Computed values

SnRu6Mo12Se24 in P-1; r2SCAN+rVV10; cell volume V 905.6 Å³; number of atoms in the cell 43
Heusler TiNi2In; DFT-r2SCAN; unit cell volume 223.3 Å³; number of atoms in the cell 16
Ti2Al3 in P4/m; DFT (LDA); conventional cell volume (Z = 2) 152.5 Å³; volume per atom 15.25 Å³
AuInF4 in Cmmm; PET-MAD-S 1.6+D3(BJ) (machine-learned potential); unit-cell volume 199.2 Å³; number of atoms in the cell 12
SrPd3Cu2 in P6/mmm; DFT-PBEsol; volume of the conventional unit cell 102.2 Å³; number of formula units Z 1
Sr2LaTaO6 in R-3; r2SCAN+rVV10; conventional cell volume (hexagonal axes, Z = 3) 452.9 Å³
YAl2InN4 in I-4m2; DFT-PBEsol; cell volume V 178.0 Å³; number of atoms in the cell 16; volume per atom 11.13 Å³
Al4TiSnO10 in Amm2; PBE0-1/3; unit cell volume 332.5 Å³; number of atoms in the cell 32
ordered Al0.25In0.75N in P-43m; SevenNet-l3i5 (machine-learned potential); unit cell volume 116.4 Å³; number of atoms in the cell 8
Mo3Ru6Ni in P3m1; DFT-PBEsol; unit cell volume 137.3 Å³; number of formula units Z 1; volume per atom 13.73 Å³
Pb2MgI6 in P-31m; r2SCAN+D3(BJ); volume of the conventional unit cell (9 atoms) 365.7 Å³
InPN2 in P3m1; DFT-PBE; unit cell volume (4 atoms) 63.05 Å³